DFT results

- SrHf₂Se₄ (Cmcm, #63): r2SCAN+rVV10 mass that the first step gives off as Se 10.4 %
- ordered Ba₀.₂₅Ca₀.₇₅Se (Pm-3m, #221): DFT-r2SCAN mass that the first step gives off as Se 41.3 %